Calculated properties

1. InLiF4 (Pbcn, No. 60): HSE06 net magnetic moment 0.00 μB/formula unit
2. Heusler Co2MnSi (Fm-3m): MS2 total spin moment 5.0 μB/formula unit
3. IrAsTe (P213, No. 198): r2SCAN+D4 total spin moment per formula unit 0.00 μB
4. ZnGd2Sb4 (P-4m2, No. 115): r2SCAN+rVV10 magnetic moment 0.00 μB per formula unit
5. InNiCo (P3m1, No. 156): LDA (remark: another spin order may be lower) magnetic moment 0.97 μB/formula unit
6. Ba5P2O2 (Ima2, No. 46): r2SCAN magnetic moment per formula unit 0.00 μB
7. PtPd6IrCo2 (P4/mmm, No. 123): r2SCAN magnetic moment per formula unit 7.59 μB
8. ZrInS2 (P63/mmc, No. 194): r2SCAN total magnetic moment per formula unit 0.00 μB
9. FeNaAs (P4/nmm, No. 129): PBEsol magnetic moment per formula unit 0.00 μB
10. Al6Mg9Na8SiP16 (P1, No. 1): HSEsol net moment per formula unit 0.00 μB
11. Fe3Co2Ni (P4/mmm): r2SCAN magnetic moment 13.28 μB/formula unit
12. Pd2RbTe3 (R-3m, No. 166): r2SCAN+rVV10 net magnetic moment 0.00 μB per formula unit